When amorphous Si20.5La12.8Sr3.3O63.4 is calculated with r2SCAN+rVV10 (remark: a learned potential made the glass), the Cahill–Pohl κ_min at 300 K is 0.85 W/m-K, the high-temperature minimum thermal conductivity (Cahill model) is 0.94 W/m-K, the longitudinal sound velocity v_l is 4.86 km/s and the shear-wave velocity V_S is 2.53 km/s.